Computed values

formula; space group; case; functional; remark; result
YMg14Mn; P-6m2; -; r²SCAN; -; atomic volume 23.0 A^3/atom
C19H15NO2; No. 2; -; r2SCAN+rVV10; -; "E above hull 185 meV atom⁻¹; atomization energy per atom 5.29 eV/atom; ρ_calc 1.40 g/cm^3"
Sr2CoPd3Ga4; P-4m2; -; DFT-LDA; -; magnetic moment per atom 0.04 μ_B/atom
KBaBO3; No. 12; -; G0W0+BSE; -; "binding energy of the lowest zero-momentum exciton 0.965 eV; refractive index at 589 nm including excitonic effects 1.754"
SrAlSiN3; P21; -; r²SCAN; -; "K/μ 1.68; speed of longitudinal sound waves 8.57 km/s; transverse speed of sound 4.94 km/s; average sound velocity 5.48 km/s; Debye temperature TD 708 K; κL,min 1.9 W/m·K"
Ti8Al2BiSb; No. 2; -; GGA-PBEsol; -; atomic volume 17.2 A^3/atom
H2HgF4; C2/m; at 3 GPa; optB88-vdW; -; softest optical mode frequency at q = 0 (negative if unstable) 107.0 cm-1
In8Te3Se4S; No. 156; bromine dopant on a selenium site (Br_Se) (site 3 of 4), 1 in 12; r2SCAN+D3(BJ); -; "unit-cell parameter a 4.152 angstrom; cell parameter along the c axis 34.28 angstrom; doped-site bond distance d_avg, averaged over the 3 nearest neighbours 2.866 angstrom; change in cell volume per atom 1.339 %"
MgSe; P42/mnm; at 1.5 GPa; GGA-PBEsol; without LO-TO splitting; highest optical phonon frequency at Γ 317 cm-1
rhombohedral B6P (10-11) covered by cubic Fe (100); -; -; r2SCAN+rVV10; this method failed a lab check: work of separation; work of separation 3.63 J/m²
cubic Ge (100) covered by rhombohedral CuAlO2 (01-12); -; -; r2SCAN+rVV10; -; "work of separation 0.934 J/m²; shortest interatomic distance across the interface 2.06 angstrom; dipole-induced potential shift at the interface -0.463 eV"
lithium thioantimonate(III); No. 33; -; r²SCAN; -; "electron–LO-phonon coupling constant αe 1.73; electron-polaron binding energy Eb 70 meV; hole polaron coupling constant (Froehlich alpha) 2.76; stabilisation energy of the hole polaron 111 meV"
LaTiPO; No. 129; -; r²SCAN; -; "magnitude of the Ti quadrupole coupling constant 35.3 MHz; highest Ti NQR frequency 7.57 MHz; principal EFG component Vzz at the P site 1.02 ×10²¹ V/m²; η of the EFG at P 0.00; principal EFG component Vzz at the O site 0.80 ×10²¹ V/m²; η of the EFG at O 0.00"
orthorhombic SrNbO3; -; -; r²SCAN; -; "average phonon frequency 312 cm-1; TD derived from the average phonon frequency 599 K; widest phononic band gap 78 cm-1; zero-point energy 58.1 meV atom⁻¹; cV(298 K) 0.440 J/(g K)"
Na2NHSO3; No. 56; -; r²SCAN; -; "K/μ 1.62; speed of longitudinal sound waves 4.58 km/s; transverse speed of sound 2.66 km/s; average sound velocity 2.95 km/s; Debye temperature TD 381 K; κL,min 1.0 W/m·K"
Li3Sc3TcO8; No. 166; -; r2SCAN shifted to the HSE06 gap; -; "zero-frequency electronic refractive index 1.99; ion-clamped dielectric constant 3.94; index of refraction at 589 nm 2.03; static electronic birefringence 0.172; double refraction for 589 nm light 0.192; Abbe number 30"